TiS2(0001)/BAs(111)B by r²SCAN+rVV10 with HSE06 band edges -> hole barrier from the film into the substrate 0.109 eV, electron barrier from the substrate into the film -1.03 eV
Mg2SnCdSe4 (C2/m) by GGA-PBEsol -> unit-cell edge length a 13.30 Å, b lattice parameter 3.989 Å, lattice parameter c 6.865 Å, mass per unit volume 5.513 g/cm^3, mean nearest-neighbor separation 2.771 Å, angle between the a and c axes of the conventional cell 99.86 deg
olivine Mn2GeS4 by Meep, on r²SCAN with the gap of HSE06 -> wire-grid polarizer extinction ratio at 248 nm 27.1 dB, optical transmission through the wire-grid polarizer (WGP) at 248 nm 45 %
Au(100)/BaMoO4(001) interface by r²SCAN+rVV10 -> shortest interatomic distance across the interface 2.56 Å, interface dipole 0.796 eV
FeCoRhSbAs4 (P1, No. 1) by r²SCAN+rVV10 -> largest site-resolved magnetic moment 2.16 Bohr magnetons, J_s 0.00 T, unsigned degree of spin polarisation at E_F 0.00 %
La5Ag3 (P4/mmm) by r2SCAN meta-GGA -> average partial charge on lanthanum by Bader partitioning 0.84 e, average partial charge on silver by Bader partitioning -1.40 e
δ′-SrSiO3, silicon self-interstitial (Si_i) by HSE06 hybrid DFT (remark: further charges may be stable) -> (4+/2+) charge transition level above the VBM 2.90 eV, (4+/2+) charge transition level below the CBM 3.61 eV, (2+/0) charge transition level above the VBM 4.45 eV, (2+/0) charge transition level below the CBM 2.06 eV, (0/2−) charge transition level above the VBM 4.83 eV, (0/2−) charge transition level below the CBM 1.68 eV
VNi2Pt8 (C2/m, No. 12) by r²SCAN + spin-orbit coupling -> spin-only magnetisation 0.14 T